Calculated properties

zinc-blende CdS [F-43m] by PET-OMat-S (machine-learned potential) → conventional cell volume (Z = 4) 209.2 Å³
Tl2BiP2S7 [No. 15] by BEEF-vdW → conventional cell volume 2730 Å³, number of atoms in the cell 96, volume per atom 28.44 Å³
Au2AgZn [No. 166] by LDA → conventional cell volume (hexagonal axes) 189.4 Å³, number of atoms in the cell 12
BaPdIn2 [No. 63] by r2SCAN → conventional cell volume 437.4 Å³, number of atoms in the cell 16
WVN [No. 156] by MACE-MPA-0 (machine-learned potential) → conventional cell volume (Z = 1) 34.21 Å³
Cu3Au-type PtCu3 by r2SCAN+SOC → conventional cell volume (Z = 1) 49.91 Å³
B19 MoRh by PET-OMAD-S (machine-learned potential) → conventional cell volume 56.98 Å³, number of formula units Z 2, volume per atom 14.25 Å³
PdPt3Si4 [No. 107] by MACE-MPA-0 (machine-learned potential) → conventional cell volume (16 atoms) 229.4 Å³
BiTa2S7 [No. 11] by r2SCAN+rVV10 → conventional cell volume 444.6 Å³, number of atoms in the cell 20, volume per atom 22.23 Å³
SiO2 (silicon dioxide) [No. 9] by PBE → conventional cell volume 379.3 Å³, number of atoms in the cell 24
Ba3Mg2Hf3Sb10 [No. 38] by PET-MAD-S 1.6 (machine-learned potential) → conventional cell volume (36 atoms) 1006 Å³
LaTi2Ir2 [No. 139] by TM → conventional cell volume 197.7 Å³, number of atoms in the cell 10
CuCoMnO4 [No. 91] by r2SCAN+U → conventional cell volume (28 atoms) 272.4 Å³
BiSbS4 [No. 2] by HSE06+D3 → conventional cell volume (Z = 2) 290.7 Å³
RuPt3 [No. 221] by HSE06 → conventional cell volume (Z = 1) 58.61 Å³
rock-salt lead(II) sulfide by PBEsol → conventional cell volume (8 atoms) 205.0 Å³, volume per atom 25.62 Å³
LaInAl2O6 [No. 155] by SCAN → conventional cell volume (hexagonal axes, 30 atoms) 313.1 Å³
delafossite copper gallium oxide [No. 166] by r2SCAN+SOC → conventional cell volume (hexagonal axes) 130.6 Å³, number of formula units Z 3
Ce2CN2O2 [No. 164] by SevenNet-l3i5 (machine-learned potential) → conventional cell volume (7 atoms) 111.2 Å³
Ti2WAl5 [P4/mmm] by PET-OMAD-S (machine-learned potential) → conventional cell volume (Z = 1) 123.1 Å³, volume per atom 15.38 Å³
AlF3 (aluminium fluoride) [No. 182] by r2SCAN → conventional cell volume (8 atoms) 77.60 Å³
ordered Hf0.5Zr0.5Se0.5Te2.5 [No. 6] by rev-vdW-DF2 → conventional cell volume (8 atoms) 221.9 Å³
LaY5Bi6 [No. 12] by r2SCAN → conventional cell volume (24 atoms) 779.9 Å³
TiWCo9Cu [No. 160] by PET-OMat-S (machine-learned potential) → conventional cell volume (hexagonal axes) 413.8 Å³, number of formula units Z 3, volume per atom 11.50 Å³
Li5BiS4 [P2/c] by r2SCAN+rVV10 → conventional cell volume 357.4 Å³, number of formula units Z 2
CsKMo3O10 [P-1] by r2SCAN → conventional cell volume (Z = 2) 508.5 Å³, volume per atom 16.95 Å³
NiSnO2 [No. 194] by HISS (remark: not the ground state) → conventional cell volume 100.2 Å³, number of atoms in the cell 8
MnRuNiAl [No. 216] by r2SCAN → conventional cell volume 202.8 Å³, number of atoms in the cell 16, volume per atom 12.68 Å³
σ-Ta2Al by r2SCAN+D4 → conventional cell volume (30 atoms) 506.4 Å³
HfFeMg4 [No. 216] by mBEEF (remark: not the ground state) → conventional cell volume 478.4 Å³, number of atoms in the cell 24
Hf2ZrS6 [No. 148] by PBE+D3(BJ) → conventional cell volume (hexagonal axes) 584.6 Å³, number of atoms in the cell 27, volume per atom 21.65 Å³
Au3CoSn3 [No. 148] by r2SCAN → conventional cell volume (hexagonal axes, Z = 6) 854.2 Å³